Simulation summary

crystal, space group, theory, result
ordered Mg0.75Hg0.25Se, #8, DFT (PBEsol), volume of the unit cell (16 atoms) 429.3 Å³; volume per atom 26.83 Å³
potassium manganese gallium selenide (KMn4GaSe2), #123, DFT (r2SCAN), volume of the unit cell 174.7 Å³; number of atoms in the cell 8; volume per atom 21.84 Å³